C6H8ClNO2 in P-1 by r2SCAN+rVV10 → main component Vzz of the EFG tensor at N 2.06 ×10²¹ V/m², EFG asymmetry parameter η at the N site 0.26, N NQCC (absolute value) 1.02 MHz, highest nuclear quadrupole resonance frequency of nitrogen 0.829 MHz, main component Vzz of the EFG tensor at Cl -3.50 ×10²¹ V/m², EFG asymmetry parameter η at the Cl site 0.99
2H graphite (carbon), Co at a substitutional site (Co(C)) (site 1 of 2), 2.08% Co by rev-vdW-DF2 (remark: doubtful: the moment doesn't fit the electron count, so bands are partly filled on this k-mesh) → reflectivity at 589 nm 31.35 %, real part of the complex refractive index at 589 nm 2.763, optical constant k at λ = 589 nm 1.392, real part of the complex refractive index at 193 nm 0.768, optical constant k at λ = 193 nm 0.683